DFT results

Compound  Space group  Case  Theory  Computed direct band gap [eV]
Sr2GeO4  Ama2  -  SCAN  3.834
Li2O  Pnma  -  HSE  7.541
NaAg2InCl6  R3  -  DD-PBE0  4.092
C2As2F12N2Te4  P21/c  at 1 GPa  optB86b-vdW  1.598
ScTl2InCl6  R3  -  DD-PBE0  4.521
Sb4S5  P21  -  HSE06+D3(BJ)  2.204
ZrSi4C5  P3m1  -  GFN1-xTB (tight binding)  1.125
Rb2CsNbO4  I-42m  -  PBE0  5.592